| formula | space group | case | functional | electronic heat capacity coefficient γ [mJ/(mol K²)] |
|---|---|---|---|---|
| tetragonal Al₂PdRhFe₂Ti₂ | P-4m2, No. 115 | - | PBEsol+DMFT | 14.464 |
| rhombohedral MoZr₄N₅ | R-3m, No. 166 | - | PBEsol+DMFT | 11.69 |
| Ir8Ni | I4/mmm | at 5 GPa | PBEsol+DMFT | 24.831 |
| rhombohedral Mn₃CrHf₂ | R-3m, No. 166 | +2.4% (10-10) biaxial strain, out-of-plane dimension fixed | PBEsol+DMFT | 42.246 |
| orthorhombic Au₃Ni₃Mo₂ | Pmmn, No. 59 | - | PBEsol+DMFT | 42.192 |
| tetragonal Mo₃GeSi₅ | I4mm, No. 107 | - | PBEsol+DMFT | 1.863 |
| tetragonal Cu₈Co | I4/mmm, No. 139 | - | PBEsol+DMFT | 48.924 |
| trigonal V₂Ta₂CN | P3m1, No. 156 | - | PBEsol+DMFT | 8.124 |